DFT results

Ce2EuS2F4 in I4/mmm
functional: r2SCAN
formation energy per atom: -3.61 eV atom⁻¹

InAlNbSe5 in P1
functional: r2SCAN+rVV10
formation energy per atom: -0.89 eV atom⁻¹

Hf4Pt3Pd in Pm
functional: r2SCAN
formation energy per atom: -1.09 eV atom⁻¹

RbYCuBr6 in P1
functional: r2SCAN+rVV10
formation energy per atom: -1.50 eV atom⁻¹